{"compound": "Sn3S3Se2Te", "space_group": "R3", "method": "rVV10", "cell volume (hexagonal axes, Z = 3) [Å³]": 711.9}
{"compound": "LiGaSSe", "space_group": "Cc, #9", "method": "DFT (PBEsol)", "volume of the unit cell (Z = 4) [Å³]": 340.8}
{"compound": "Rb₂LiVS₄", "space_group": "Fddd, #70", "method": "PET-OMat-S (machine-learned potential)", "unit-cell volume (Z = 8) [Å³]": 1870}
{"compound": "Ca₃W₂O₇", "space_group": "I4/mmm, #139", "method": "DFT (PBEsol)", "unit cell volume [Å³]": 301.2, "number of atoms in the cell": 24, "volume per atom [Å³]": 12.55}